We ran r2SCAN+rVV10 on RbHoS2 (R-3m) (at 300 K) and found that its lattice thermal conductivity κL in the a direction is 5.6 W/(m K), its phonon thermal conductivity along b is 5.6 W/(m K) and its lattice thermal conductivity along the c axis is 3.1 W/(m K). We ran r2SCAN+rVV10 on AgTl2Cs3Br9 (P-3m1, #164) and found that its volume-normalized absorption cross section of a small nanosphere in water (400–700 nm) is 17 μm²/μm³ and its volume-normalized absorption cross section of a small nanosphere in water (700–1350 nm) is 8.6 μm²/μm³. When CuMnSrGe2 (I-4m2, #119) is calculated with r²SCAN, the K0 is 72 GPa. When RhMnBaO6 (P312, #149) is calculated with r²SCAN, the atomic volume is 14.2 Å³/atom.